Computed values

| Compound | Symmetry | Method | Absorption cross section per unit volume of a small sphere in water from 400 to 700 nm [μm²/μm³] | Absorption cross section per unit volume of a small sphere in water from 700 to 1350 nm [μm²/μm³] |
|---|---|---|---|---|
| SrAg5In2 | Immm | r²SCAN | 27 | 3.3 |
| SrPt$_{2}$GeSb | #11 | r²SCAN | 28 | 5.9 |
| Ag3In5 | P63/mcm | r²SCAN | 6.3 | 1.4 |
| Pt$_{8}$Au | #71 | r²SCAN | 12 | 2.0 |
| YRhPdAu | Pmmm | r²SCAN | 9.9 | 5.6 |
| Ag5Zn2In2 | P-1 | r²SCAN | 11 | 2.1 |
| AgP$_{2}$ (silver diphosphide) | #12 | r²SCAN | 7.1 | 0.98 |
| La$_{4}$CuAl$_{3}$ | #123 | r²SCAN | 15 | 4.2 |